[r2SCAN] Ca3Cu2Ge3 (#63): lightness in the CIE L*a*b* color space = 74, color coordinate a* = 2, CIELAB yellow-blue coordinate b* = -2, metric chroma C*ab = 3
[the study of doping limits (r²SCAN, against HSE06's band edges)] ZnIn2GeN4 (#31): p-type Fermi-level pinning energy above the valence-band maximum = 1.39 eV, n-type doping limit below the CBM = -1.20 eV
[r2SCAN] Ba2Ru3O10 (C2/m), at 300 K: frequency at 50% cumulative lattice thermal conductivity for 100 nm grains = 64 1/cm, frequency at 90% cumulative lattice thermal conductivity for 100 nm grains = 310 1/cm
[r2SCAN] Fe3Au2 (#139): small-sphere absorption in water over the 400–700 nm range = 18 μm²/μm³, small-sphere absorption in water over the 700–1350 nm range = 4.4 μm²/μm³
[r2SCAN] Y2MgZn4Ga3 (#115): maximum ρλ over the transport axes = 22.2 ×10⁻¹⁶ Ω m²
[AM05] BaFeRhP2 (#119): mean atomic volume = 18.4 Å3/atom
[r²SCAN+rVV10] AgAuTe2 (#71): maximum ρλ over the transport axes = 31.4 ×10⁻¹⁶ Ω m²
[r2SCAN] Ti5Nb2Mo2 (#12): size of the Mo NMR quadrupolar coupling CQ = 1.49 MHz, highest-frequency Mo NQR line = 0.433 MHz